Calculated properties

formula & system & functional & remark & lowest stable charge [e] \\
\hline
AlN & Al-site Mg neighboring the Al vacancy & HSE06 hybrid DFT & Mg_Al–v_Al(-4) may not be converged; Mg_Al–v_Al can rearrange into a lower defect; shallow levels aren't counted & -4 \\
monoclinic HfO$_2$ & Hf-site Si neighboring Hf-site Zr & HSE06 hybrid DFT & some electrons of Si_Hf–Zr_Hf(-2) may be the host's own; shallow levels aren't counted & -2 \\